At the r²SCAN level, Ta migration by the vacancy mechanism in ZrN (space group Fm-3m) (rock-salt, on Zr's site, paired with a vacancy of Zr) shows a 3D migration energy barrier Em of 4.28 eV and an energy of the highest saddle point for an impurity jump of 4.28 eV.
At the HSE06 on a learned potential's paths level, migration of the Cl vacancy in Tb5O4(SeO3)2Cl3 (space group C2/m) (ion charge: -1, path: the easiest) shows an activation barrier for hopping of 0.74 eV.
At the RPA+ on HSE06's orbitals level, B migration by the interstitial mechanism in YOF (rhombohedral, charge +3) (remark: In r2SCAN a form with the displaced host atom further from the guest, or the host further rearranged, lies up to 0.2 eV below the lowest compact form; In r2SCAN the search met a form with two or more host atoms on other elements' sites, 1.2 eV under the path's top; this method missed its lab check) shows a diffusion barrier in the (0 0 1) plane of 1.02 eV.
At the r²SCAN level, the Al–vacancy pair moving on the Ti sublattice in titanium nitride TiN (remark: The lowest form has the vacancy as far from the guest as the definition allows, so they may repel, and be kept together only by the definition) shows a 3D migration energy barrier Em of 3.80 eV and an energy of the highest saddle point for an impurity jump of 2.44 eV.